Computed values

formula	symmetry	system	method	remark	result
YSi3N5	P2_12_12_1	substitutional magnesium on the yttrium site, under the most favorable growth conditions for the defect	r²SCAN with HSE06 band edges	further charges may be stable	defect formation energy of the 0 charge state for E_F at the valence band edge 2.82 eV; defect formation energy of the -1 charge state for E_F at the valence band edge 4.10 eV
Ca2Ge	Pnma	V on Ca's site, site 4c at 0.15 0.25 0.58, in the growth that favours it most	r²SCAN with HSE06 band edges	-	defect formation energy of the -3 charge state for E_F at the valence band edge 4.08 eV